compound  symmetry  system  theory  remark  result
Ru₂As₃P  Pm, monoclinic  electron carriers  r2SCAN with spin–orbit coupling  The undoped crystal's own electrons and holes change the coefficient by 10 μV/K or more up to 10¹⁹ per cm³ at 600 K and up to 10²⁰ at 900 K, and the second set's often at heavier doping and lower temperature too. Those values, of which some even have their sign reversed, hang on the gap, and on giving electrons and holes the same relaxation time. r2SCAN usually makes a gap too narrow. HSE06 gives these bands a gap of 0.84 eV  maximum power factor per unit relaxation time (PF/τ) for Seebeck magnitudes ≥ 100 μV/K at 600 K 27 ×10¹⁰ W/(m K² s)
Sr₃(BO₃)As  P6₃/mmc, hexagonal  electron carriers  r2SCAN with spin–orbit coupling  -  highest power factor normalised by the relaxation time at 600 K 35 ×10¹⁰ W/(m K² s); highest power factor normalised by the relaxation time at 900 K 50 ×10¹⁰ W/(m K² s)
Ca₂AlSbO₆  P2₁/c, monoclinic  electron carriers  r2SCAN with spin–orbit coupling  -  highest power factor normalised by the relaxation time at 300 K 3.0 ×10¹⁰ W/(m K² s); highest power factor normalised by the relaxation time at 600 K 8.2 ×10¹⁰ W/(m K² s); highest power factor normalised by the relaxation time at 900 K 15 ×10¹⁰ W/(m K² s)
CsSb(PO₄)₂  P3̄, trigonal  holes  r2SCAN with spin–orbit coupling  -  highest power factor normalised by the relaxation time at 300 K 15 ×10¹⁰ W/(m K² s); highest power factor normalised by the relaxation time at 600 K 17 ×10¹⁰ W/(m K² s)
Cs₂RbYF₆  Fm3̄m, cubic  holes  HSE06 with spin–orbit coupling  -  highest power factor normalised by the relaxation time at 300 K 27 ×10¹⁰ W/(m K² s); highest power factor normalised by the relaxation time at 600 K 28 ×10¹⁰ W/(m K² s); highest power factor normalised by the relaxation time at 900 K 26 ×10¹⁰ W/(m K² s)
Sn₃GeO₈  Immm, orthorhombic  holes  HSE06 with spin–orbit coupling  -  highest power factor normalised by the relaxation time at 300 K 4.8 ×10¹⁰ W/(m K² s); highest power factor normalised by the relaxation time at 600 K 13 ×10¹⁰ W/(m K² s); highest power factor normalised by the relaxation time at 900 K 23 ×10¹⁰ W/(m K² s)
Ta₂FePtSn₂  I4̄2d, tetragonal  electron carriers  HSE06 with spin–orbit coupling  -  maximum power factor per unit relaxation time (PF/τ) for Seebeck magnitudes ≥ 100 μV/K at 600 K 20 ×10¹⁰ W/(m K² s)
minrecordite CaZn(CO₃)₂  -  holes  HSE06 with spin–orbit coupling  -  highest power factor normalised by the relaxation time at 300 K 25 ×10¹⁰ W/(m K² s); highest power factor normalised by the relaxation time at 600 K 39 ×10¹⁰ W/(m K² s); highest power factor normalised by the relaxation time at 900 K 46 ×10¹⁰ W/(m K² s)
zinc-blende MgSe  -  electron carriers  HSE06 with spin–orbit coupling  -  highest power factor normalised by the relaxation time at 300 K 1.9 ×10¹⁰ W/(m K² s); highest power factor normalised by the relaxation time at 600 K 5.1 ×10¹⁰ W/(m K² s); highest power factor normalised by the relaxation time at 900 K 12 ×10¹⁰ W/(m K² s)
beta-CuI  P3̄m1, trigonal  holes  HSE06 with spin–orbit coupling  -  maximum power factor per unit relaxation time (PF/τ) for Seebeck magnitudes ≥ 100 μV/K at 600 K 11 ×10¹⁰ W/(m K² s)
NaYS₂  R3̄m, rhombohedral  holes  HSE06 with spin–orbit coupling  -  maximum power factor per unit relaxation time (PF/τ) for Seebeck magnitudes ≥ 100 μV/K at 300 K 15 ×10¹⁰ W/(m K² s)
Cs₂Te₅  Cmcm, orthorhombic  holes  HSE06 with spin–orbit coupling  -  maximum power factor per unit relaxation time (PF/τ) for Seebeck magnitudes ≥ 100 μV/K at 300 K 3.2 ×10¹⁰ W/(m K² s)
In₆MoO₁₂  R3̄, rhombohedral  electron carriers  HSE06 with spin–orbit coupling  -  highest power factor normalised by the relaxation time at 300 K 11 ×10¹⁰ W/(m K² s); highest power factor normalised by the relaxation time at 600 K 12 ×10¹⁰ W/(m K² s); highest power factor normalised by the relaxation time at 900 K 12 ×10¹⁰ W/(m K² s)
CuGa₂AsS₂  I4̄m2, tetragonal  holes  r2SCAN with spin–orbit coupling  The undoped crystal's own electrons and holes change the coefficient by 10 μV/K or more up to 10¹⁹ per cm³ at 600 K and up to 10¹⁹ at 900 K, and the second set's often at heavier doping and lower temperature too. Those values, of which some even have their sign reversed, hang on the gap, and on giving electrons and holes the same relaxation time. r2SCAN usually makes a gap too narrow. HSE06 gives these bands a gap of 1.14 eV  maximum power factor per unit relaxation time (PF/τ) for Seebeck magnitudes ≥ 100 μV/K at 300 K 13 ×10¹⁰ W/(m K² s)
orthorhombic Bi2Se3  Pnma  holes  r2SCAN with spin–orbit coupling  The undoped crystal's own electrons and holes change the coefficient by 10 μV/K or more up to 10¹⁸ per cm³ at 600 K and up to 10¹⁹ at 900 K, and the second set's often at heavier doping and lower temperature too. Those values, of which some even have their sign reversed, hang on the gap, and on giving electrons and holes the same relaxation time. r2SCAN usually makes a gap too narrow. HSE06 gives these bands a gap of 0.99 eV  highest power factor normalised by the relaxation time at 300 K 10 ×10¹⁰ W/(m K² s); highest power factor normalised by the relaxation time at 600 K 21 ×10¹⁰ W/(m K² s); highest power factor normalised by the relaxation time at 900 K 29 ×10¹⁰ W/(m K² s)
CoAs2  P21/c  electrons  HSE06 with spin–orbit coupling  -  maximum power factor per unit relaxation time (PF/τ) for Seebeck magnitudes ≥ 100 μV/K at 300 K 31 ×10¹⁰ W/(m K² s)